1. GaN/In0.25Al0.625Ga0.125N on GaN(0001): HSE06 + SOC computed bandgap of GaN 3.223 eV, computed bandgap of In0.25Al0.625Ga0.125N 3.343 eV